Q: What does r²SCAN+rVV10 give for Ni₈Ge₂B₃ (space group Pmmn, No. 59)?
A: The intermediate-to-maximum principal plasma frequency ratio is 0.91, the planar-surface α_s is 43 %, the T_vis (daylight, 10 nm thick film) is 21 %, the plasmonic figure of merit −ε′/ε″ at 633 nm is 0.08, the R(633 nm) is 59 % and the reflectance difference between polarizations at 633 nm is 4 points.

Q: What does r2SCAN give for WC-type TaAs?
A: The intermediate-to-maximum principal plasma frequency ratio is 0.72, the planar-surface α_s is 51 %, the T_vis (daylight, 10 nm thick film) is 21 %, the plasmonic figure of merit −ε′/ε″ at 633 nm is 0.00, the R(633 nm) is 51 % and the reflectance difference between polarizations at 633 nm is 5 points.

Task: estimate the r2SCAN result for the osmium silicide Os₃Si₇ (space group Im3̄m, No. 229).
Answer: intermediate-to-maximum principal plasma frequency ratio 1, planar-surface α_s 52 %, T_vis (daylight, 200 nm thick film) 1 %, plasmonic figure of merit −ε′/ε″ at 555 nm 0.00, R(555 nm) 27 % and reflectance difference between polarizations at 555 nm 0 points

Q: What does r2SCAN give for the bismuth scandium telluride BiSc₄Te₃ (space group R3̄m, No. 166)?
A: The intermediate-to-maximum principal plasma frequency ratio is 1, the planar-surface α_s is 57 %, the T_vis (daylight, 10 nm thick film) is 53 %, the plasmonic figure of merit −ε′/ε″ at 633 nm is 0.00, the R(633 nm) is 31 % and the reflectance difference between polarizations at 633 nm is 4 points.